Sb2S2Se (R-3m), -2.25% biaxial strain in the (0001) plane, other dimensions held / r2SCAN+D3(BJ) / mean in-plane normal stress in the tension-positive convention: -3.092 GPa
Ti4O5 (I4/m), (001) in-plane biaxial strain of -2% / DFT (r2SCAN) / mean in-plane normal stress in the tension-positive convention: -11.19 GPa